Calculated properties

monoclinic Sr2LaPtO6 (P21/c, No. 14)
functional: r²SCAN
√⟨u²⟩ per Cartesian component for Sr at 0 K: 0.043 Å
√⟨u²⟩ per Cartesian component for La at 0 K: 0.033 Å
√⟨u²⟩ per Cartesian component for Pt at 0 K: 0.026 Å
√⟨u²⟩ per Cartesian component for O at 0 K: 0.062 Å

tetragonal Hf4PdGa (P4/mcc, No. 124), substitutional Cd on the Pd site (Cd_Pd), 1 in every 4 substituted
functional: HSE06
energy of substitution: 2.22 eV

orthorhombic FrRuS2 (Immm, No. 71)
functional: r2SCAN+rVV10
calculated band-gap energy: 0.18 eV

half-Heusler ZrIrSb
functional: r2SCAN + SOC
valence-band split-off energy: 0.63 eV
spin-splitting energy ΔE (VB): 0.00 meV
conduction-band spin splitting: 0.00 meV

cubic SrCaIn4O8 (F-43m, No. 216), constrained to the SrCaSc4O8 lattice
functional: HSE06+BSE
RI at 589 nm (incl. excitons): 1.983

Be3ZnS2Te2 (P3m1)
functional: LDA
hole effective mass mh* harmonically averaged over directions: 0.325 m_e

monoclinic Zr2CoNi (P21/m, No. 11), (001)-plane biaxial strain: +0.5%
functional: MACE-MPA-0 (machine-learned potential)
strain-induced change in total energy: 0.330 meV/atom
mean biaxial stress (tension positive): 0.622 GPa

rutile tin(IV) oxide, N-Sb pair (N_O–Sb_Sn)
functional: HSE06
metastable (5+/4+) level relative to the valence band maximum: 0.67 eV
metastable (5+/4+) level's depth below the conduction band minimum: 2.17 eV
metastable (4+/3+) level relative to the valence band maximum: 0.27 eV
metastable (4+/3+) level's depth below the conduction band minimum: 2.57 eV
metastable (3+/2+) level relative to the valence band maximum: 0.86 eV
metastable (3+/2+) level's depth below the conduction band minimum: 1.98 eV

Ag2SeO4(011) with a NaTmS2(10-14) overlayer
functional: r2SCAN+rVV10 with HSE06 band edges
remark: 4f levels left out
VBO (film relative to the substrate): 0.90 eV
CBO (film relative to the substrate): 2.03 eV

SrZrGeO5 (C2/c)
functional: r²SCAN
density ρ: 4.87 g cm⁻³
energy relative to competing phases: -6 meV/atom
cohesion energy: 6.18 eV atom⁻¹

monoclinic PtAg4 (C2/m, No. 12)
functional: r²SCAN
density of states at the Fermi level with spin-orbit coupling: 0.33 per eV per atom

tetragonal Ca5Rh2Au (I4/mcm, No. 140)
functional: r²SCAN
maximum ρλ over the transport axes: 32.1 ×10⁻¹⁶ Ω m²